Simulation summary

a Mg/InGaP2(110) stack was studied in r2SCAN with HSE06 band edges (remark: this method failed a lab check: a barrier's change between two contacts on one III–V crystal; this method failed a lab check: a barrier's change between two nitrides or other such compounds on Si or Ge), where its Schottky barrier Φn equals 0.594 eV and its Schottky barrier Φp equals 1.14 eV.
Valence-band holes in CdZnSn2As4 (space group I-4, #82) was studied in HSE06+SOC, where its highest power factor normalised by the relaxation time at 300 K equals 7.9 ×10¹⁰ W/(m K² s), its highest power factor normalised by the relaxation time at 600 K equals 28 ×10¹⁰ W/(m K² s) and its highest power factor normalised by the relaxation time at 900 K equals 54 ×10¹⁰ W/(m K² s).
Within r²SCAN, sodium lithium carbonate (space group P-62m, #189) is found to have an electron band mass of 0.66 m₀.
Within r²SCAN, Ni2Rh3Pt4 (space group C2/m, #12) is found to have a K0 of 240 GPa.
orthorhombic lanthanum orthotantalate (-3% axial strain in the [100] direction) was studied in r²SCAN, where its maximum first-shell Ta–neighbour separation r_max equals 2.153 Å and its mean lateral strain ε_lat equals 1.101 %.
Within r²SCAN, GdCoC (space group P42/mmc, #131) is found to have an elastic tensor component C11 of 309 GPa, an elastic tensor component C12 of 47.6 GPa, an elastic tensor component C13 of 64.9 GPa, an elastic tensor component C33 of 208 GPa, an elastic tensor component C44 of 38.8 GPa and an elastic tensor component C66 of 26.8 GPa.
Sr2PaCl8 (space group C2/m, #12) was studied in HSE, where its calculated band gap equals 3.32 eV.
Ca2YZn9 (space group R-3m, #166) was studied in r²SCAN, where its reflectance (λ = 450 nm) equals 50 %, its reflectance (λ = 550 nm) equals 71 %, its reflectance (λ = 633 nm) equals 74 % and its reflectance (λ = 650 nm) equals 74 %.
Ba3Te2O9 (space group P63/mmc, #194) (calculated at 300 K) was studied in r²SCAN, where its heat-carrier mean free path (median) equals 9.9 nm, its v_median of heat-carrying phonons equals 2.2 km/s and its median relaxation time of heat-carrying phonons equals 4.9 ps.
Within r²SCAN, La2Zr2O5S2 (space group I4/mmm, #139) (calculated at 300 K) is found to have a median group velocity vg of the heat carriers in the most thermally resistive direction of 2.3 km/s and a κ-weighted median phonon lifetime for transport along the least conductive direction of 44 ps.
Within r2SCAN+rVV10, Ba5PdSe4 (space group I4/mmm) is found to have an energy separation ΔE to the next valence band of 1.34 eV.
CaNi3B2 (space group P6422, #181) was studied in r²SCAN, where its lightness (L*) equals 78, its redness (a*) equals -2, its CIE 1976 b* coordinate equals 9 and its CIELAB chroma equals 9.
The (11-21) surface of Mg3PdAu2Ga3 (space group P-62m, #189) (top layer a half layer of Pd, then Ga) was studied in r²SCAN, where its work function equals 4.00 eV.
Within r2SCAN+rVV10, C26H38N6Ni (space group C2/m) is found to have a calculated band gap of 3.68 eV.
Within r²SCAN, Li2SeO4·H2O (space group P21, #4) is found to have an average self-force constant of Li of 77 N/m, an average self-force constant of H of 278 N/m, an average self-force constant of Se of 992 N/m and an average self-force constant of O of 337 N/m.
Within r²SCAN, MnPt6Au (space group P4/mmm, #123) is found to have a mean atomic volume of 15.4 Å3/atom.
Within r²SCAN, Ba6Zn2P (space group P21/c, #14) is found to have a first-neighbor distance r(Ba–P) of 3.12 Å and a first-neighbor distance r(Ba–Zn) of 3.49 Å.
Within r²SCAN, monoclinic sodium metathioantimonite is found to have a main component Vzz of the EFG tensor at Na of 0.23 ×10²¹ V/m², an asymmetry parameter η of the Na EFG tensor of 0.81, a magnitude of the Na quadrupole coupling constant of 0.584 MHz, a highest-frequency Na NQR line of 0.322 MHz, a main component Vzz of the EFG tensor at Sb of -24.5 ×10²¹ V/m² and an asymmetry parameter η of the Sb EFG tensor of 0.80.
The (10-10) surface of MnPd5 (space group P-62m, #189) (top layer 2 Pd, then MnPd) was studied in r²SCAN, where its directionally averaged tensile surface stress equals 1.7 N/m.
A random alloy of Ni21Sn2P4.333B1.667 (space group Fm-3m) was studied in r²SCAN, where its average nearest-neighbor distance d(Ni–P) equals 2.19 Å and its average nearest-neighbor distance d(Ni–B) equals 2.09 Å.
C10H8CuN10 (space group P21/c, #14) was studied in r2SCAN+rVV10 shifted to the HSE06 gap, where its refractive index for 589 nm light polarised parallel to the b-axis equals 1.54, its n(589 nm) at 47° from c equals 1.69 and its 589 nm refractive index along an indicatrix axis inclined at 26° to a equals 1.99.
Within r2SCAN+SOC, Ba2ZnBiP (space group P21/m, #11) (remark: The undoped crystal's own electrons and holes change the coefficient by 10 μV/K or more up to 10¹⁸ per cm³ at 600 K and up to 10¹⁹ at 900 K, and the second set's often at heavier doping and lower temperature too. Those values hang on the gap, and on giving electrons and holes the same relaxation time. r2SCAN usually makes a gap too narrow. HSE06 gives these bands a gap of 0.64 eV) is found to have a 300 K conductivity-to-relaxation-time ratio (undoped) of 0.00079 ×10¹⁸ per Ω m s, a 600 K conductivity-to-relaxation-time ratio (undoped) of 0.13 ×10¹⁸ per Ω m s and a 900 K conductivity-to-relaxation-time ratio (undoped) of 0.91 ×10¹⁸ per Ω m s.
PdCuAu14 (space group P4/mmm, #123) was studied in r²SCAN, where its electronic density of states at the Fermi level N(EF) equals 0.28 per eV per atom.
Within r²SCAN, a vacancy of Be next to interstitial H in wurtzite BeO (space group P63mc) is found to have a (+/0) charge transition level above the VBM of 0.25 eV, a (0/-) charge transition level above the VBM of 0.96 eV and a (-/3-) charge transition level above the VBM of 7.06 eV.
The (100) surface of caesium tellurate (space group Pnma, #62) was studied in r²SCAN, where its surface energy σ equals 0.24 J m-2.
RbPbBi (space group P63mc, #186) (in the unit cell of RbSnBi) was studied in r²SCAN, where its K0 equals 22 GPa.
A neutral Te-on-Cd antisite defect (Te_Cd) (site 3 of 3) in Cd5ZnSe5Te (space group P3, #143) (36-atom cell, μi = μi(pure element)) was studied in optB88-vdW (remark: doubtful: it includes the strain energy of another functional's geometry), where its E_f equals 2.96 eV.
Within r²SCAN, FeRuIrAl (space group F-43m, #216) is found to have a total magnetic moment per atom of 1.03 μB/atom.
Within r2SCAN shifted to the HSE06 gap, BiO2 (space group Pnna) is found to have a zero-frequency electronic refractive index of 2.41, a clamped-ion dielectric permittivity ε(∞) of 5.78, a RI at 589 nm of 2.66, a long-wavelength birefringence of 0.132, an optical anisotropy Δn (589 nm) of 0.205 and an E_onset (direct absorption, α = 1/μm) of 2.29 eV.
LaCuZnP2 (space group P3m1, #156) was studied in r²SCAN, where its rate of change of the band gap with pressure equals -27.4 meV/GPa, its calculated band gap volume deformation potential equals 2.48 eV and its bulk modulus of elasticity equals 90.2 GPa.
Sr vacancy in Sr2ZnP2 (space group Ibam) was studied in r2SCAN+rVV10 with HSE06 band edges, where its (2+/0) charge transition level above the VBM equals 0.17 eV, its (2+/0) charge transition level below the CBM equals 1.23 eV, its (0/2-) charge transition level above the VBM equals 0.29 eV and its (0/2-) charge transition level below the CBM equals 1.11 eV.
Co4Pt3Mn2 (space group C2/m) (-3.6% biaxial strain in the (001) plane, other dimensions held) was studied in r²SCAN (remark: doubtful), where its strain energy Es equals 45.01 meV/atom and its avg. in-plane stress (+ = tension) equals -16.09 GPa.